DFT results

Task: estimate the phonons alone in r2SCAN, at 300 K result for CuAl3Se (R-3m, no. 166) (spin-orbit: if heavy).
Answer: ρ_ph(300 K) from r2SCAN with any SOC correction 71.40 micro-ohm cm and conduction-electron mean free path at room temperature calculated with r2SCAN plus any correction for spin-orbit interaction 8.5 nm

Task: estimate the phonons alone in r2SCAN, at 300 K result for Nd3AlGe3 (Cmcm, no. 63) (spin-orbit: if heavy).
Answer: ρ_ph(300 K) from r2SCAN with any SOC correction 89.85 micro-ohm cm and conduction-electron mean free path at room temperature calculated with r2SCAN plus any correction for spin-orbit interaction 3.8 nm

Task: estimate the phonons alone in r2SCAN, at 300 K result for La2CuSiAs (P63/mmc) (spin-orbit: if heavy).
Answer: ρ_ph(300 K) from r2SCAN with any SOC correction 96.12 micro-ohm cm and conduction-electron mean free path at room temperature calculated with r2SCAN plus any correction for spin-orbit interaction 5.6 nm